DFT results

## Ti2Nd2O5S2 (I4/mmm, #139), nitrogen substitutional on sulfur
r2SCAN with HSE06 band edges results
remark: further charges may be stable
zero-phonon line (ZPL) for electron capture at q = 0: 1.82 eV
structural relaxation energy after a defect of charge 0 captures an electron: 0.83 eV
mean phonon energy of the q → q − 1 electron-capture transition with q = 0: 55 meV
lower limit of the Huang-Rhys parameter for electron capture at q = 0: 15.1
classical electron capture barrier for charge state 0: 0.29 eV
E_em (radiative e⁻ capture, initial charge 0): 0.98 eV

## Cu10Te4S13 (Cm), interstitial Cu
r2SCAN with HSE06 band edges results
ZPL energy for hole capture by the 0 charge state: 0.98 eV
Franck-Condon shift d_FC for capture of a hole by a center of charge 0: 0.32 eV
mean phonon energy ħω for hole capture at q = 0: 11 meV
lower-bound estimate of the Huang–Rhys parameter S for hole trapping in charge state 0: 28.4
classical hole capture barrier from the configuration coordinate diagram (initial charge 0): 0.35 eV
PL band maximum ħω_max for radiative capture of a VBM hole in charge state 0: 0.67 eV

## BeCd3Se4 (P-43m, #215), fluorine substitutional on selenium
r2SCAN+rVV10 with HSE06 band edges results
zero-phonon line (ZPL) for electron capture at q = 0: 1.19 eV
mean phonon energy of the q → q − 1 electron-capture transition with q = 0: 21 meV
classical electron capture barrier for charge state 0: 0.03 eV

## Ti3Ba4O10 (Fmm2, #42), carbon substitutional on oxygen, 8d site (0.24, 0, 0.27)
r2SCAN with HSE06 band edges results
remark: further charges may be stable
ZPL energy for hole capture by the 0 charge state: 2.37 eV
Franck-Condon shift d_FC for capture of a hole by a center of charge 0: 1.52 eV
mean phonon energy ħω for hole capture at q = 0: 32 meV
lower-bound estimate of the Huang–Rhys parameter S for hole trapping in charge state 0: 47.8

## GeSi3 (P-4m2), Ge vacancy
r2SCAN with HSE06 band edges results
ZPL energy for hole capture by the -1 charge state: 0.71 eV
Franck-Condon shift d_FC for capture of a hole by a center of charge -1: 0.18 eV
mean phonon energy ħω for hole capture at q = -1: 24 meV
lower-bound estimate of the Huang–Rhys parameter S for hole trapping in charge state -1: 7.5
classical hole capture barrier from the configuration coordinate diagram (initial charge -1): 0.39 eV
PL band maximum ħω_max for radiative capture of a VBM hole in charge state -1: 0.53 eV

## MgSnN2 (Pna21), Al on Sn's site
r2SCAN with HSE06 band edges results
remark: further charges may be stable
zero-phonon line (ZPL) for electron capture at q = 0: 1.60 eV
structural relaxation energy after a defect of charge 0 captures an electron: 0.50 eV
mean phonon energy of the q → q − 1 electron-capture transition with q = 0: 56 meV
lower limit of the Huang-Rhys parameter for electron capture at q = 0: 8.9
classical electron capture barrier for charge state 0: 0.61 eV
E_em (radiative e⁻ capture, initial charge 0): 1.11 eV

## B-Nb2O5, tin substitutional on niobium
r2SCAN with HSE06 band edges results
zero-phonon line (ZPL) for electron capture at q = 0: 3.06 eV
structural relaxation energy after a defect of charge 0 captures an electron: 1.29 eV
mean phonon energy of the q → q − 1 electron-capture transition with q = 0: 50 meV
lower limit of the Huang-Rhys parameter for electron capture at q = 0: 25.5
classical electron capture barrier for charge state 0: 0.62 eV
E_em (radiative e⁻ capture, initial charge 0): 1.78 eV

## RbVO8P2 (P21/c, #14), oxygen-site vacancy, reduced coordinates (0.04, 0.02, 0.9), position 4e
r2SCAN with HSE06 band edges results
remark: further charges may be stable
ZPL energy for hole capture by the 0 charge state: 2.47 eV
Franck-Condon shift d_FC for capture of a hole by a center of charge 0: 0.84 eV
mean phonon energy ħω for hole capture at q = 0: 93 meV
PL band maximum ħω_max for radiative capture of a VBM hole in charge state 0: 1.63 eV
emission FWHM at room temperature for hole capture in charge state 0: 0.68 eV

## hexagonal beta-CuSCN, phosphorus substitutional on sulfur
r2SCAN with HSE06 band edges results
zero-phonon line (ZPL) for electron capture at q = 0: 2.01 eV
structural relaxation energy after a defect of charge 0 captures an electron: 0.12 eV
E_em (radiative e⁻ capture, initial charge 0): 1.89 eV
full width at half maximum of the emission band at room temperature for electron capture at charge 0: 0.18 eV

## pectolite (NaCa2Si3O9H), silicon-site vacancy, Wyck. 2i, x/a = 0.15, y/b = 0.55, z/c = 0.78
r2SCAN with HSE06 band edges results
zero-phonon line (ZPL) for electron capture at q = -1: 3.71 eV
structural relaxation energy after a defect of charge -1 captures an electron: 2.43 eV
E_em (radiative e⁻ capture, initial charge -1): 1.28 eV
full width at half maximum of the emission band at room temperature for electron capture at charge -1: 1.02 eV

## InBiTeS2 (P21/m, #11), tellurium-site vacancy
r2SCAN+rVV10 with HSE06 band edges results
remark: further charges may be stable
zero-phonon line (ZPL) for electron capture at q = +1: 1.04 eV
structural relaxation energy after a defect of charge +1 captures an electron: 0.66 eV
mean phonon energy of the q → q − 1 electron-capture transition with q = +1: 14 meV
lower limit of the Huang-Rhys parameter for electron capture at q = +1: 45.7
classical electron capture barrier for charge state +1: 0.05 eV

## ordered MgTe0.5Se0.5 (Cm, #8), lithium substitutional on magnesium, Wyckoff site 2a, x = 0.75, y = 0, z = 0.21
r2SCAN+rVV10 with HSE06 band edges results
remark: further charges may be stable
zero-phonon line (ZPL) for electron capture at q = 0: 2.22 eV
structural relaxation energy after a defect of charge 0 captures an electron: 0.69 eV
mean phonon energy of the q → q − 1 electron-capture transition with q = 0: 22 meV
lower limit of the Huang-Rhys parameter for electron capture at q = 0: 30.6
classical electron capture barrier for charge state 0: 0.86 eV
E_em (radiative e⁻ capture, initial charge 0): 1.53 eV